Computed values

Q: What does LDA give for GaBBi2 in P3m1?
A: The cell volume (4 atoms) is 99.29 Å³ and the volume per atom is 24.82 Å³.